At the r2SCAN level, Sc2MgP2 in P4/mbm, tetragonal shows a nearest neighbours (Sc–P) of 2.63 Å and a nearest neighbours (Mg–P) of 2.67 Å.